Computed values

Compound; Symmetry; Functional; Result
Dy3Ga5O12 garnet; -; r2SCAN meta-GGA; "per-atom electron population of the occupied Dy(5d) states 1.1; occupied Dy 5d band centre relative to the VBM -2.36 eV; per-atom electron population of the occupied Ga(4s) states 0.5; occupied Ga 4s band centre relative to the VBM -5.10 eV; per-atom electron population of the occupied Ga(4p) states 0.8; occupied Ga 4p band centre relative to the VBM -2.98 eV"
B1 Cu2 Ga1 S4; I-4, no. 82; r2SCAN meta-GGA; "per-atom electron population of the occupied Cu(3d) states 9.8; occupied Cu 3d band centre relative to the VBM -1.90 eV; per-atom electron population of the occupied Ga(4s) states 1.0; occupied Ga 4s band centre relative to the VBM -8.67 eV; per-atom electron population of the occupied Ga(4p) states 1.7; per-atom electron population of the occupied B(2p) states 2.3"
Gd1 K1 Ni1 O3; Cmcm, no. 63; r2SCAN+U; "per-atom electron population of the occupied Ni(3d) states 8.2; occupied Ni 3d band centre relative to the VBM -3.60 eV; per-atom electron population of the occupied O(2p) states 5.0; occupied O 2p band centre relative to the VBM -2.18 eV"
Ga2 La1 Pd4 Y1; P-6m2, no. 187; r2SCAN meta-GGA; "per-atom electron population of the occupied La(5d) states 2.0; occupied La 5d band center relative to the Fermi level -2.51 eV; per-atom electron population of the occupied La(4f) states 0.2; occupied La 4f band center relative to the Fermi level -2.37 eV; per-atom electron population of the occupied Y(4d) states 1.9; occupied Y 4d band center relative to the Fermi level -2.69 eV"